Simulation summary

When Sr2BaONF (Pnma, No. 62) is calculated with HSE06, the mean atomic volume is 19.4 Å^3/atom. We ran r2SCAN+rVV10 on Ga3FrCl8 (C2/m, No. 12) and found that its mean atoms-in-molecules (AIM) basin volume for Fr is 43.6 Å^3, its mean atoms-in-molecules (AIM) basin volume for Ga is 15.8 Å^3 and its mean atoms-in-molecules (AIM) basin volume for Cl is 33.1 Å^3.